Calculated properties

Task: estimate the r2SCAN+U result for InCrTeO$_{6}$ [P$\bar{3}$1c].
Answer: shear modulus G 87.6 GPa, E-modulus 225 GPa, Poisson's ratio 0.29, volumetric mass density 6.29 g/cc, bulk modulus 171 GPa and universal anisotropy index (5G_V/G$_{R}$ + K$_{V}$/K$_{R}$ − 6) 0.19

Q: What does r²SCAN give for Y$_{3}$ScCSb$_{2}$ [Immm]?
A: The V$_{zz}$(Sc) is -12.7 ×10²¹ V/m², the electric field gradient asymmetry η at the scandium nucleus is 0.12, the Sc quadrupolar coupling constant C$_{Q}$ (absolute value) is 67.4 MHz, the maximum scandium nuclear quadrupole resonance (NQR) frequency is 14.4 MHz, the V$_{zz}$(C) is 1.09 ×10²¹ V/m² and the electric field gradient asymmetry η at the carbon nucleus is 0.09.